DFT results

We ran HISS on Cd<sub>3</sub>SSe<sub>2</sub> (#9) and found that its theoretical bandgap energy is 2.05 eV.
When C<sub>4</sub>H<sub>10</sub>CuIN<sub>2</sub> (#12) is calculated with DFT-HSE06, the theoretical bandgap energy is 3.87 eV.
When MnRhTiS4 (Cm) is calculated with DFT-HSE06, the theoretical bandgap energy is 0.00 eV.
When CuLi<sub>4</sub>Ni<sub>3</sub>O<sub>8</sub> (#12) is calculated with DFT-HSE06, the theoretical bandgap energy is 1.92 eV.
We ran HISS on NbNiPt<sub>2</sub> (#139) and found that its theoretical bandgap energy is 0.00 eV.
When GeHfO<sub>7</sub>SiSn (#1) (ε_[001] = -3.6%, uniaxial) is calculated with DFT-HSE06, the theoretical bandgap energy is 4.12 eV.
When Ba<sub>2</sub>O<sub>7</sub>Pu<sub>2</sub> (#74) is calculated with DFT-HSE06, the theoretical bandgap energy is 2.71 eV.
We ran DFT-HSE06 on AlHf<sub>2</sub>LiN<sub>4</sub> (#7) and found that its theoretical bandgap energy is 3.73 eV.
We ran DSH on C<sub>4</sub>CaN<sub>4</sub>S<sub>4</sub>Sn (#5) and found that its theoretical bandgap energy is 4.43 eV.
We ran DFT-HSE06 on AuCuGa<sub>2</sub>Hf<sub>2</sub> (#156) and found that its theoretical bandgap energy is 0.00 eV.
When Ca<sub>8</sub>Fe<sub>2</sub>Mg<sub>5</sub>O<sub>48</sub>Si<sub>16</sub> (#5) is calculated with DFT-HSE06, the theoretical bandgap energy is 3.96 eV.
We ran DFT-HSE06 on NiO<sub>12</sub>P<sub>3</sub>SrTi (#146) and found that its theoretical bandgap energy is 1.10 eV.
We ran HSE12s on ordered NbAs<sub>0.25</sub>P<sub>0.75</sub> (#5) (biaxial ε<sub>∥</sub> = +0.75%, (001) plane) and found that its theoretical bandgap energy is 0.00 eV.
When C<sub>2</sub>FeLa<sub>2</sub> (#12) is calculated with DFT-HSE06, the theoretical bandgap energy is 0.00 eV.
When the Co<sub>4</sub>NiPd (11-20) surface (#187) (3.8 Å thick) is calculated with PBEsol+DMFT, the theoretical bandgap energy is 0.00 eV.
When Ga7AlTeSe7 (P3m1) (+1% uniaxial strain along [1-100]) is calculated with DFT (LDA), the theoretical bandgap energy is 0.47 eV.
We ran DFT-HSE06 on ScNpS3 (Cmcm) and found that its theoretical bandgap energy is 0.60 eV.
We ran r²SCAN+U on O<sub>5</sub>TaV (#14) and found that its theoretical bandgap energy is 2.65 eV.
When MnCoGe (P63/mmc) is calculated with HSEsol, the theoretical bandgap energy is 0.00 eV.
We ran mBJ on Zn4SSe3 (R3m) and found that its theoretical bandgap energy is 2.85 eV.
When Ba<sub>2</sub>Ge<sub>2</sub>RhRu (#115) (ε_[100] = +1%, uniaxial) is calculated with DFT (LDA), the theoretical bandgap energy is 0.00 eV.
When CoNiZr (#63) is calculated with DFT-r2SCAN, the theoretical bandgap energy is 0.00 eV.
When Ca<sub>2</sub>IrO<sub>4</sub> (#65) is calculated with DFT-HSE06, the theoretical bandgap energy is 1.37 eV.
When NPV<sub>3</sub> (#140) is calculated with DFT-HSE06, the theoretical bandgap energy is 0.00 eV. In experiments on NPV3 (filled Re3B type, Cmcm), the band gap is 0 eV (a metal, no gap).